formula	symmetry	method	remark	result
ScHfCuZn	#99	r²SCAN	-	energy above the convex hull 59 meV atom⁻¹; E<sub>coh</sub> 4.17 eV atom⁻¹; density of states at the Fermi energy 0.84 per eV per atom; bare electronic specific heat coefficient γ 7.92 mJ/(mol K²); calculated density 8.37 g/cm^3; ΔH<sub>f</sub> (incl. SOC) -0.234 eV atom⁻¹
Ba<sub>2</sub>MgZrS<sub>5</sub>	#36	r²SCAN+rVV10	-	S<sub>vib</sub>(50 K) 33.3 J/(mol K); S<sub>vib</sub>(100 K) 99.0 J/(mol K); S<sub>vib</sub>(200 K) 211.5 J/(mol K); S<sub>vib</sub>(298 K) 290.7 J/(mol K); S<sub>vib</sub>(600 K) 440.1 J/(mol K); S<sub>vib</sub>(1000 K) 553.5 J/(mol K)
PtNi<sub>3</sub>	#139	PBEsol+DMFT	-	electronic heat capacity coefficient 47.00 mJ/(mol K²)
YBO<sub>2</sub>Se	#36	r²SCAN	-	S<sub>vib</sub>(50 K) 11.5 J/(mol K); S<sub>vib</sub>(100 K) 38.0 J/(mol K); S<sub>vib</sub>(200 K) 82.0 J/(mol K); S<sub>vib</sub>(298 K) 114.0 J/(mol K); S<sub>vib</sub>(600 K) 182.5 J/(mol K); S<sub>vib</sub>(1000 K) 240.5 J/(mol K)
NiAuPd<sub>3</sub>Ga	#187	PBEsol+DMFT	-	electronic heat capacity coefficient 8.568 mJ/(mol K²)
CrMoB<sub>2</sub>	#38	PBEsol+DMFT	-	electronic heat capacity coefficient 7.124 mJ/(mol K²)
a-Sb<sub>53</sub>Te<sub>28</sub>S<sub>19</sub>	-	r²SCAN+rVV10	a learned potential made the glass	phonon entropy at 300 K 5.54 k_B per atom; zero-point energy 21.4 meV atom⁻¹
ScZr<sub>3</sub>N	#221	GGA-PBEsol	-	lowest zone-center optical phonon frequency (negative if imaginary) 149.7 1/cm; α<sub>V</sub>/3 (300 K) 5.915 ppm/K; Grüneisen parameter at 300 K 1.151; isobaric heat capacity at 300 K 114.50 J/(mol K); S(298.15 K) 146.50 J/(mol K)
LaPd<sub>6</sub>Au<sub>6</sub>	#71	r²SCAN	-	energy above the convex hull 38 meV atom⁻¹; E<sub>coh</sub> 4.11 eV atom⁻¹; density of states at the Fermi energy 0.44 per eV per atom; bare electronic specific heat coefficient γ 13.5 mJ/(mol K²); calculated density 14.02 g/cm^3; ΔH<sub>f</sub> (incl. SOC) -0.336 eV atom⁻¹
Zr<sub>4</sub>Ni<sub>3</sub>Al<sub>16</sub>	#123	r²SCAN	-	energy above the convex hull 83 meV atom⁻¹; E<sub>coh</sub> 4.58 eV atom⁻¹; density of states at the Fermi energy 0.40 per eV per atom; bare electronic specific heat coefficient γ 21.8 mJ/(mol K²); calculated density 4.34 g/cm^3
A15 V<sub>3</sub>Au	#223	r²SCAN	-	energy above the convex hull 0.0 meV atom⁻¹; E<sub>coh</sub> 4.48 eV atom⁻¹; density of states at the Fermi energy 1.23 per eV per atom; bare electronic specific heat coefficient γ 11.60 mJ/(mol K²); calculated density 9.97 g/cm^3; ΔH<sub>f</sub> (incl. SOC) -0.158 eV atom⁻¹
orthorhombic zinc silicon nitride (ZnSiN2)	#33	a learned potential, quasi-harmonic to first order, at constant pressure, on a structure that the potential relaxed and DFT didn't	-	MLIP-predicted specific heat at constant pressure at 300 K 62.8 J/(mol K)
Ba<sub>2</sub>MgAu<sub>3</sub>Ga<sub>4</sub>	#115	r²SCAN	-	energy above the convex hull 80 meV atom⁻¹; E<sub>coh</sub> 3.30 eV atom⁻¹; density of states at the Fermi energy 0.57 per eV per atom; bare electronic specific heat coefficient γ 13.4 mJ/(mol K²); calculated density 8.34 g/cm^3; ΔH<sub>f</sub> (incl. SOC) -0.577 eV atom⁻¹
VRu<sub>2</sub>Zn	#225	r²SCAN	-	energy above the convex hull 20 meV atom⁻¹; E<sub>coh</sub> 4.97 eV atom⁻¹; density of states at the Fermi energy 0.84 per eV per atom; bare electronic specific heat coefficient γ 7.88 mJ/(mol K²); calculated density 9.98 g/cm^3
La<sub>8</sub>Bi<sub>4</sub>SbTe<sub>3</sub>	#166	r²SCAN+rVV10	-	energy above the convex hull 4 meV atom⁻¹; E<sub>coh</sub> 4.96 eV atom⁻¹; density of states at the Fermi energy 0.43 per eV per atom; bare electronic specific heat coefficient γ 16.2 mJ/(mol K²); calculated density 7.23 g/cm^3; ΔH<sub>f</sub> (incl. SOC) -1.551 eV atom⁻¹
MgAl<sub>10</sub>O<sub>16</sub>	#160	r²SCAN	-	S<sub>vib</sub>(50 K) 3 J/(mol K); S<sub>vib</sub>(100 K) 32 J/(mol K); S<sub>vib</sub>(200 K) 154 J/(mol K); S<sub>vib</sub>(298 K) 297 J/(mol K); S<sub>vib</sub>(600 K) 664 J/(mol K); S<sub>vib</sub>(1000 K) 980 J/(mol K)